Simulation summary

* Br2 F5 K3 Mn2 (I4/mmm): r2SCAN+U in-plane (ab) hole effective mass 9.9 m0, c-axis hole effective mass 6.0 m0
* CuScS2 (C2/m): DFT (r2SCAN) hole mass along the b-axis 0.27 m0, m_h* normal to the bc plane 0.82 m0, c-axis hole effective mass 1.3 m0
* Br6 Mg1 Np1 Tl1 (P-31c): r2SCAN+rVV10 in-plane (ab) hole effective mass 18 m0
* Rb2TlSb (P21/m): r2SCAN+rVV10 hole mass 19° off the a-axis 0.61 m0, hole mass along the b-axis 1.5 m0, m_h* (19° from c*) 6.7 m0
* NaCO2Br (C2/m): DFT (r2SCAN) hole mass along the b-axis 1.2 m0, a-axis hole mass m_h,a 1.2 m0
* Cu2MgSnSe4 (I-42m): DFT (r2SCAN) in-plane (ab) hole effective mass 0.73 m0, c-axis hole effective mass 0.87 m0
* Ca2BN2H (Pnma): DFT (r2SCAN) hole mass along the b-axis 1.1 m0, a-axis hole mass m_h,a 1.6 m0, c-axis hole effective mass 1.9 m0
* rubidium iodate (Pmn2_1): DFT (r2SCAN) c-axis hole effective mass 0.62 m0, a-axis hole mass m_h,a 0.93 m0, hole mass along the b-axis 1.1 m0
* C1 F2 Sm1 Tb1 (P3m1): DFT (r2SCAN) in-plane (ab) hole effective mass 1.8 m0, c-axis hole effective mass 11 m0
* CsTlAl2Cl8 (R-3): r2SCAN+rVV10 in-plane (ab) hole effective mass 3.9 m0, c-axis hole effective mass 48 m0
* Cu1 O2 Se1 Sr2 (P4/mmm): DFT (r2SCAN) in-plane (ab) hole effective mass 0.64 m0, c-axis hole effective mass 23 m0
* LaMnInSe3 (P21/m): r2SCAN+rVV10 hole mass along the b-axis 0.63 m0, m*_h (11° off [10−1]) 0.84 m0, valence-band hole effective mass at an angle of 23° to the reciprocal axis a* 1.7 m0
* As4 Ru1 (P-1): DFT (r2SCAN) m*_h (9° off [1−11]) 0.34 m0, m*_h (11° off [111]) 0.85 m0, m*_h (18° off [10−1]) 2.2 m0
* TiO(SeO4) (Pnma): DFT (r2SCAN) hole mass along the b-axis 0.73 m0, c-axis hole effective mass 12 m0, a-axis hole mass m_h,a 22 m0
* Cl6 Mo1 Tl1 (R-3m): r2SCAN+U+rVV10 in-plane (ab) hole effective mass 1.9 m0, c-axis hole effective mass 1.0 m0
* O3 Se1 Tl1 (P2_1/c): DFT (r2SCAN) m_h* (⊥ ab plane) 1.1 m0, a-axis hole mass m_h,a 1.7 m0, hole mass along the b-axis 4.4 m0
* BaMgTaN3 (Cmcm): DFT (r2SCAN) c-axis hole effective mass 0.55 m0, a-axis hole mass m_h,a 0.56 m0, hole mass along the b-axis 2.9 m0
* ZnPuF6·3H2O (C2/c): DFT (r2SCAN) hole mass 3° off the a-axis 17 m0, m_h* (3° from c*) 26 m0, hole mass along the b-axis 31 m0
* H14 O2 Sr9 (P-3): DFT (r2SCAN) in-plane (ab) hole effective mass 2.7 m0, c-axis hole effective mass 3.3 m0
* C14H16N2 (P2_1/c): r2SCAN+rVV10 m*_h (15° off [101]) 5.0 m0, hole mass along the b-axis 19 m0, m*_h (25° off [10−1]) 48 m0
* Cl8 Na2 Sn1 U1 (P2/m): r2SCAN+U effective mass of holes in the [101] direction 0.39 m0, hole mass along the b-axis 1.2 m0
* Sc2(SO3)3 (P63/m): DFT (r2SCAN) in-plane (ab) hole effective mass 7.3 m0, c-axis hole effective mass 43 m0
* Br3 I1 Ta1 (Immm): r2SCAN+rVV10 a-axis hole mass m_h,a 3.0 m0, c-axis hole effective mass 14 m0, hole mass along the b-axis 38 m0
* Bi2 Ca2 Cs1 K1 (P4mm): r2SCAN+rVV10 in-plane (ab) hole effective mass 2.3 m0, c-axis hole effective mass 13 m0
* Li2FeI4 (P-42m): r2SCAN+U+rVV10 in-plane (ab) hole effective mass 3.7 m0, c-axis hole effective mass 31 m0
* H6 K2 Pt1 S6 (P-3): r2SCAN+rVV10 in-plane (ab) hole effective mass 9.9 m0, c-axis hole effective mass 7.8 m0
* Be2GeSiN4 (I-4): DFT (r2SCAN) in-plane (ab) hole effective mass 0.87 m0, c-axis hole effective mass 1.1 m0